Simulation summary

## Ta4Ni5Sn5 (I-4, #82)
r²SCAN results
theoretical least direct gap with spin-orbit coupling: 0.93 eV

## SrB2TeO6 (R-3, #148)
r²SCAN results
theoretical least direct gap with spin-orbit coupling: 3.18 eV

## Lu2W3O12 (C2/c, #15)
r²SCAN results
theoretical least direct gap with spin-orbit coupling: 4.17 eV

## CaHf(PO4)2 (P-3m1, #164)
r²SCAN results
theoretical least direct gap with spin-orbit coupling: 4.67 eV

## Rb4PbO3 (Pbca, #61)
r²SCAN results
theoretical least direct gap with spin-orbit coupling: 2.70 eV

## RbIn4I5 (I4/m, #87)
r²SCAN+rVV10 results
theoretical least direct gap with spin-orbit coupling: 1.75 eV

## rock-salt PbTe
r²SCAN+rVV10 results
theoretical least direct gap with spin-orbit coupling: 0.09 eV
experimental value: smallest direct gap = 0.32 eV (rocksalt, 300 K, direct)

## CsCaI2Cl (P4/mmm)
r²SCAN+rVV10 results
theoretical least direct gap with spin-orbit coupling: 4.28 eV

## Rb2Pb3Cl8 (C2/m, #12)
r²SCAN+rVV10 results
theoretical least direct gap with spin-orbit coupling: 3.38 eV